Formula & Symmetry & System & Theory & Theoretical band gap [eV] & measured \\
\hline
Janus PtSSe & P3m1 & 2D slab, thickness 1 layer & DFT (PBEsol) & 1.49 & - \\
delafossite AgInO2 & R-3m & - & hybrid DFT (HSE06) & 1.50 & band gap = 2.0 eV \\
LiTlCl4 & I-4 & - & G0W0 with spin-orbit coupling & 4.94 & - \\
tetragonal BiOI & P4/nmm & - & r2SCAN+D4 & 1.92 & band gap = 1.89 eV (matlockite (PbFCl type), single crystal, indirect) \\